Computed values

When melt-quenched amorphous Sb–Te–Se (41 at.% Sb, 31 at.% Te and 28 at.% Se) is calculated with r2SCAN+rVV10 (remark: a learned potential made the glass), the density is 5.62 g/cm³. We ran r²SCAN on PbCd5Te6 (No. 146) and found that its highest zone-centre vibration of the computed cell is 149.3 cm⁻¹. When Ba3YScS6 (No. 167) is calculated with r2SCAN+rVV10, the gap slope with pressure is -17.0 meV/GPa, the calculated gap slope with log volume is 0.95 eV, the calculated least direct gap slope with log volume is 1.06 eV and the hydrostatic bulk modulus is 55.7 GPa. We ran r²SCAN on CaAgAl3 (I4mm) and found that its mean Bader basin volume (Ca) is 14.6 Å³, its mean Bader basin volume (Ag) is 31.6 Å³ and its mean Bader basin volume (Al) is 18.7 Å³. We ran r2SCAN with hybrid band edges on a-Si0.9P0.1O2.05 deposited on GaN (remark: a learned potential made the glass) and found that its hole barrier is 2.554 eV. When Ba3TeSe2 (No. 71) is calculated with r2SCAN+rVV10 shifted to the HSE06 gap, the calculated onset above band gap is 0.29 eV, the onset of direct absorption at 10 per μm is 3.11 eV, the direct absorption at 589 nm is 0.00 per μm and the efficiency of an ideal solar cell 0.5 μm thick by direct absorption is 6.5 %. When Sr3GaN3 (No. 176) is calculated with r2SCAN shifted to the HSE06 gap, the refractive index at 589 nm (across c) is 2.92 and the refractive index at 589 nm (along c) is 2.29. When BaSbO3 (No. 148) is calculated with r²SCAN, the quadrupole coupling size (O) is 6.18 MHz and the highest NQR line (O) is 1.85 MHz. We ran r2SCAN+rVV10 on CaLa6Te8 (No. 225) and found that its formation energy is -1.9 eV/atom. We ran r2SCAN+rVV10 on cubic Si(100) covered by tetragonal ZnSiAs2(100), coincidence cell 2 (remark: this method missed its lab check) and found that its valence offset (film less substrate) is 0.20 eV and its conduction offset (film less substrate) is 0.78 eV. When CsK4Cl5 (No. 71) is calculated with r2SCAN+rVV10, the nearest neighbours (K–Cl) is 3.08 Å and the nearest neighbours (Cs–Cl) is 3.22 Å. We ran LDA (VWN) on Zr4N (No. 221) and found that its density of states within about 0.2 eV of the Fermi level is 0.832 states/eV per atom. We ran r²SCAN on PbZrO4 (I41md) (at 600 K) and found that its lattice thermal conductivity within one 100 nm grain (a) is 3.8 W/(m K), its lattice thermal conductivity within one 100 nm grain (b) is 3.8 W/(m K) and its lattice thermal conductivity within one 100 nm grain (c) is 4.0 W/(m K). When Ba3Sc2Cu2O5S2 (I4/mmm) is calculated with PBEsol, the volume is 16 Å³/atom. When ZrSi7 (No. 225) is calculated with GAM, the formation energy is -0.5 eV/atom. We ran r2SCAN+rVV10 on Na(110)/SrO(001) and found that its spacing is 2.53 Å. We ran r2SCAN+rVV10 on β-Cs2CdI4 and found that its formation energy is -1.3 eV/atom. We ran r²SCAN on NbRuPd (C2/m) and found that its plasma frequency is 4.44 eV, its rms Fermi velocity is 4.69 ×10⁵ m/s, its resistivity times mean free path is 12.8 ×10⁻¹⁶ Ω m², its lowest plasma frequency is 3.53 eV, its highest plasma frequency is 5.54 eV and its resistivity times mean free path along best axis is 8.12 ×10⁻¹⁶ Ω m². When Rh3Ge (No. 140) is calculated with r²SCAN, the volume is 14 Å³/atom. We ran r2SCAN with spin–orbit coupling on Ti4MnPd15 (No. 123) and found that its magnetic anisotropy constant is -0.12 MJ/m³ and its spin magnetisation is 0.18 T. We ran r²SCAN on MgPt2Sn2 (No. 12) and found that its unscreened plasma energy of free electrons is 4.96 eV, its least unscreened plasma energy over polarisations is 3.68 eV, its lowest plasmon is 13.04 eV, its plasmonic quality −ε1/ε2 at 633 nm is 0.08, its sunlight absorbed by an opaque piece is 44 % and its daylight through a 10 nm film is 27 %. We ran r2SCAN+rVV10 on Sr2MgBi2 (No. 36) and found that its rms displacement at 298 K (Bi, a) is 0.097 Å, its rms displacement at 298 K (Bi, b) is 0.114 Å and its rms displacement at 298 K (Bi, c) is 0.145 Å. When Ti2CO (No. 141) is calculated with HSE06, the lowest optical phonon at the zone centre (negative if imaginary) is 237.2 cm⁻¹. We ran r2SCAN+rVV10 on PdIn6Bi2 (No. 189) (remark: elastically unstable) and found that its elastic constant (C11) is 58.7 GPa, its elastic constant (C12) is 70.2 GPa, its elastic constant (C13) is 41.2 GPa, its elastic constant (C33) is 68.4 GPa and its elastic constant (C44) is 14.2 GPa.